- titanium bromide (TiBr$_{3}$) (space group #148): LDA (remark: other calculations of this phase find no net moment) total magnetic moment 1.00 μB per formula unit
- BaAl4Se7 (space group Pc): r2SCAN+rVV10 total magnetic moment 0.00 μB per formula unit
- O6 Se1 Sr2 Zn1 (space group #29): r2SCAN+rVV10 magnetic moment per formula unit 0.00 μB
- Ti-Mo-Tc compound Ti$_{3}$Mo$_{2}$Tc$_{2}$ (space group #63): r2SCAN net moment 0.00 μB/formula unit
- Zn4GaAl (space group P-6m2): r2SCAN net magnetic moment 0.00 μB/formula unit
- strontium carbide (Sr$_{2}$C$_{3}$) (space group #12): r2SCAN+rVV10 magnetic moment per formula unit 0.00 μB
- Mn-Fe-Sn compound MnFeSn$_{2}$ (space group #225): PBEsol (remark: another spin order may be lower) magnetic moment per formula unit 4.25 μB
- LaTi3NbN5 (space group Cmc21): r2SCAN total magnetic moment 0.00 μB per formula unit
- wurtzite-stannite Ag2ZnGeS4: HSE06 total spin moment per formula unit 0.00 μB
- LuFe2 (space group Fd-3m): PBEsol magnetic moment per formula unit 2.80 μB
- rutile MoO$_{2}$ (space group #136): LDA (remark: doubtful: the run may have ended in a false, metastable or unconverged electronic or spin state) magnetic moment 0.00 μB/formula unit
- Co-Pd-Ni compound Co$_{3}$PdNi$_{2}$ (space group #156): HSE06 (remark: another spin order may be lower) net magnetic moment 7.97 μB/formula unit
- lanthanum titanium aluminum oxide (La$_{3}$TiAl$_{2}$O$_{9}$) (space group #123): PBEsol (remark: another spin order may be lower) total magnetic moment per formula unit 0.73 μB
- Ba2CePaN4 (space group P2/m): r2SCAN magnetic moment per formula unit 0.31 μB
- FeRh2Sb (space group I4/mmm): PBE magnetic moment per formula unit 3.37 μB
- B1 C1 Ru1 (space group #187): r2SCAN (remark: another spin order may be lower) magnetic moment per formula unit 1.44 μB
- Pa-Zn-Ga compound PaZnGa (space group #194): r2SCAN (remark: the magnetic order is undecided) total spin moment per formula unit 0.00 μB
- Co-Pd compound CoPd$_{5}$ (space group #65): optB86b-vdW+SOC total magnetic moment 3.57 μB/formula unit
- D019 MoCo$_{3}$ (space group #194): HISS (remark: other calculations of this phase find no net moment) magnetic moment 5.83 μB/formula unit
- K2CaSc2Te5 (space group R3m): r2SCAN net moment 0.00 μB/formula unit
- sodium praseodymium selenide (NaPrSe$_{2}$) (space group #166): PBEsol (remark: other calculations of this phase find no net moment) total spin moment 2.0 μB per formula unit
- Co2Ag2Rh3 (space group Cm): HSE06 (remark: doubtful: the cell isn't fully relaxed; another spin order may be lower) magnetic moment 7.39 μB/formula unit
- gallium selenide (Ga$_{3}$Se$_{4}$) (space group #3): r2SCAN+rVV10 total magnetic moment 0.00 μB per formula unit
- potassium lithium chromium hydride (K$_{2}$LiCrH$_{6}$) (space group #164): MS2 (remark: other calculations of this phase find no net moment) total spin moment 3.0 μB per formula unit
- Ru-Co compound Ru$_{2}$Co (space group #194): LDA (VWN) (remark: doubtful; another spin order may be lower) net moment 0.83 μB/formula unit
- Li-Fe-Pd compound LiFePd$_{2}$ (space group #225): PBE total magnetic moment 3.75 μB per formula unit
- orthorhombic RuB$_{2}$: r2SCAN+rVV10 total magnetic moment per formula unit 0.00 μB
- CaAl2Ge2 (space group P-3m1): r2SCAN total spin moment 0.00 μB per formula unit
- zirconium antimonide (ZrSb) (space group #63): vdW-DF-cx magnetic moment per formula unit 0.00 μB
- K3BiTe3 (space group P213): r2SCAN+rVV10 magnetic moment per formula unit 0.00 μB
- Pt5Se2 (space group C2/c): r2SCAN net magnetic moment 0.00 μB per formula unit
- tungsten chromium cobalt boride (WCrCo$_{2}$B$_{2}$) (space group #31): PBEsol total magnetic moment per formula unit 0.00 μB